First-principles data

At the r2SCAN+rVV10 level, Ga2BeTe2 (I4_1/amd) shows a cell volume (20 atoms) of 511.6 Å³.
According to HSE06 hybrid DFT, ScCsTe2 (P6_3/mmc) has a cell volume (8 atoms) of 287.7 Å³.
At the DFT (PBE) level, rock salt lanthanum antimonide shows a cell volume of 280.5 Å³ and a number of formula units Z of 4.
According to HISS, Zn3Ni2V (P4/mmm) has a cell volume of 73.35 Å³ and a number of atoms in the cell of 6.
At the EAM (force field) level, Au5Ta (C2/m) (remark: doubtful: it relaxed to a cell whose proportions differ from the given one's by over 8%) shows a cell volume of 209.4 Å³ and a number of formula units Z of 2.
According to SevenNet-l3i5 (machine-learned potential), Ti3SiO (Cmcm) has a cell volume of 261.2 Å³, a number of atoms in the cell of 20 and a volume per atom of 13.06 Å³.
At the DFT (PBEsol) level, W2RuFe3 (Ama2) shows a cell volume (24 atoms) of 299.8 Å³ and a volume per atom of 12.49 Å³.
According to r2SCAN meta-GGA, GdBO3 (R-3c) has a cell volume (hexagonal axes) of 372.6 Å³ and a number of formula units Z of 6.
According to PET-OMat-S (machine-learned potential), Sc6Te2S (C2/m) has a cell volume (Z = 2) of 401.3 Å³ and a volume per atom of 22.29 Å³.
According to DFT (PBEsol), Cs5KSb2 (P-6m2) has a cell volume (8 atoms) of 407.3 Å³ and a volume per atom of 50.91 Å³.
At the HSEsol level, GaInLi2Te4 (I-42m) shows a cell volume of 483.5 Å³, a number of formula units Z of 2 and a volume per atom of 30.22 Å³.
At the r2SCAN meta-GGA level, Ga3AlAsSb3 (Pmm2) shows a cell volume of 218.4 Å³ and a number of formula units Z of 1.